Calculated properties

Within PBEsol, Reuss's bound at 300 K, V3RuP4 (space group Cmce) is found to have a Reuss lower bound on the bulk modulus at room temperature from GGA-PBEsol of 185 GPa. Within r²SCAN+rVV10 with independent particles and G0W0's gap, Al2TeO6 (space group P-31m) is found to have an IPA optical dielectric constant of 3.35. Nb2V2IrAl (space group Cmcm) was studied in r²SCAN, where its enthalpy of formation equals -0.48 eV per atom. Within r²SCAN, TaNbMo2 (space group Fm-3m) is found to have an enthalpy of formation of -0.16 eV per atom.